| crystal | symmetry | system | functional | remark | peak thermoelectric power factor per relaxation time at 300 K [×10¹⁰ W/(m K² s)] | peak thermoelectric power factor per relaxation time at 600 K [×10¹⁰ W/(m K² s)] | peak thermoelectric power factor per relaxation time at 900 K [×10¹⁰ W/(m K² s)] |
|---|---|---|---|---|---|---|---|
| InCl | Cmcm | valence-band holes | HSE06 with spin–orbit coupling | - | 7.8 | 17 | 25 |
| SrThBr$_{6}$ | Pmma | valence-band holes | r2SCAN with spin–orbit coupling | - | 4.1 | 8.4 | 11 |
| AgNO2 | Imm2 | electrons | r2SCAN with spin–orbit coupling | The undoped crystal's own electrons and holes change the coefficient by 10 μV/K or more up to 10¹⁸ per cm³ at 900 K, and the second set's often at heavier doping and lower temperature too. Those values hang on the gap, and on giving electrons and holes the same relaxation time. r2SCAN usually makes a gap too narrow. HSE06 gives these bands a gap of 2.65 eV | 15 | 32 | 44 |
| CdAlSbSe | R3m | mobile electrons | HSE06 with spin–orbit coupling | - | 1.5 | 4.0 | 7.3 |